compound & space group & measured & theory & remark & E_f [eV/atom] \\
\hline
Ca1 Cu1 O8 W2 & P1̄, #2 & - & r2SCAN+U & - & -2.24 \\
Ba1 Zn1 & Pnma, #62 & - & AM05 & doubtful: it includes the strain energy of another functional's geometry & -0.11 \\
Hf1 Nb1 Pd1 Zr1 & P4mm, #99 & - & r²SCAN & - & -0.34 \\
Rb2HfF4Br2 & C2/m & - & TM & doubtful: it includes the strain energy of another functional's geometry & -2.95 \\
Co2 In5 Sc2 Zr2 & P2/m, #10 & - & r²SCAN & - & -0.43 \\
O8 Po3 Ti1 & Ia3̄, #206 & - & HSEsol & - & -1.56 \\
Al3 Fe1 Sc4 & P4/mmm, #123 & - & revTPSS & doubtful: it includes the strain energy of another functional's geometry & -0.39 \\
Pr1 Pt1 & Pnma, #62 & Pr1 Pt1 (Cmcm): formation enthalpy = -206.9 kJ/mol (298 K, high temperature calorimetry) & r2SCAN, corrected for spin-orbit coupling & - & -1.19 \\
Al1 Mo2 Si1 & P4mm, #99 & - & r²SCAN & - & -0.29 \\
As3 Ga5 N2 & Imm2, #44 & - & rev-vdW-DF2 & doubtful: it includes the strain energy of another functional's geometry & -0.22 \\
Au1 Cs5 O2 Te1 & P4/mmm, #123 & - & OFR2 & - & -1.12 \\
Fr1 I3 Mg1 & P6₃/mmc, #194 & - & SCAN & - & -1.58 \\
Zn3CdHg2S6 & P1 & - & GGA-PBEsol & - & -0.58 \\
CoTaTe3 & P21/m & - & r2SCAN+rVV10 & - & -0.30 \\
Cu1 Ta3 & Cmmm, #65 & - & r²SCAN & - & 0.07 \\
Ca6 Li1 Ni2 & Immm, #71 & - & r²SCAN & - & -0.03 \\
Ruddlesden–Popper Sr3V2O7 & I4/mmm & - & r²SCAN & - & -3.04 \\
Ba3TiAs3 & Cmce & - & r2SCAN+rVV10 & - & -1.29 \\
Cs2 O4 Rb2 Rh1 & Cm, #8 & - & GGA-PBEsol & - & -1.18 \\
Ir14 Mo10 Ru15 Zn21 & C2/m, #12 & - & r²SCAN & - & -0.18 \\
Ba1 Cl10 Eu2 Sr2 & I4/mmm, #139 & - & r2SCAN+rVV10 & - & -2.89 \\
B1 Ca1 Co2 P1 & I4mm, #107 & - & r²SCAN & - & -0.60 \\
Cl3 Rh1 Te6 & R3̄c, #167 & - & HSE06+D3 & - & -0.47 \\
Ag1 Ba1 Cd1 Cl6 & C2, #5 & - & r2SCAN+rVV10 & - & -1.61 \\
Cd4 O5 Zn1 & R3m, #160 & - & r²SCAN & - & -1.22 \\
Al1 Au3 La2 Zn4 & P4̄m2, #115 & - & r²SCAN & - & -0.59 \\
Lu16 O16 Se7 Te1 & C2/m, #12 & - & r2SCANh & - & -3.34 \\
NiAs-type TiAs & P6₃/mmc, #194 & - & r2SCAN+rVV10 & - & -1.08 \\
GdRhTe & Pnma & - & r²SCAN & - & -1.10 \\
Ir1 O4 Ru1 & I4₁md, #109 & - & MACE-MPA-0 (machine-learned potential) & - & -1.06 \\
Ag1 Al1 Se2 & P4̄m2, #115 & - & r²SCAN & - & -0.71 \\
Au3 Ba6 Zn1 & P2₁/m, #11 & - & r²SCAN & - & -0.48 \\